Computed values

Q: What does r2SCAN meta-GGA give for Rb(NH3)2F (C2/c)?
A: The energy offset between the first and second valence bands is 0.21 eV.

Q: What does r2SCAN meta-GGA give for CaSi7N10 (Pc)?
A: The energy offset between the first and second valence bands is 0.00 eV.

Q: What does r2SCAN meta-GGA give for tetragonal CuF (I41/amd)?
A: The energy offset between the first and second valence bands is 0.12 eV.

Q: What does r2SCAN+rVV10 give for monoclinic Rb2NaTl3Cl6 (C2/m)?
A: The energy offset between the first and second valence bands is 0.00 eV.

Task: estimate the r2SCAN+rVV10 result for Tl3Bi2ScS6 (C2/m).
Answer: energy offset between the first and second valence bands 0.67 eV

Task: estimate the r2SCAN meta-GGA result for GaAl2As3 (Cc).
Answer: energy offset between the first and second valence bands 0.00 eV

Task: estimate the r2SCAN meta-GGA result for Sr2PdSn2O8 (C2/m).
Answer: energy offset between the first and second valence bands 0.07 eV

Q: What does r2SCAN+rVV10 give for tetragonal Sr8Sb4OF2 (I4/mmm)?
A: The energy offset between the first and second valence bands is 0.00 eV.

Q: What does r2SCAN+rVV10 give for rhombohedral Mg3Ga2Se6 (R3)?
A: The energy offset between the first and second valence bands is 0.23 eV.

Q: What does r2SCAN meta-GGA give for Dy2SnS5 (Pbam)?
A: The energy offset between the first and second valence bands is 0.12 eV.

Q: What does r2SCAN+rVV10 give for monoclinic Zr(NH2)2F2 (C2/m)?
A: The energy offset between the first and second valence bands is 1.64 eV.

Task: estimate the r2SCAN+rVV10 result for BiSiTe3 (R-3).
Answer: energy offset between the first and second valence bands 0.77 eV